Simulation summary

## Ce3 Cs4 La1 S8 (space group R-3m)
r2SCAN+rVV10 results
first-neighbor distance r(Ce–S): 2.88 Å
first-neighbor distance r(La–S): 2.91 Å
first-neighbor distance r(Cs–S): 3.50 Å

## TiAsS4 (space group P2/m)
r2SCAN+rVV10 results
first-neighbor distance r(Ti–S): 2.42 Å
first-neighbor distance r(As–S): 2.44 Å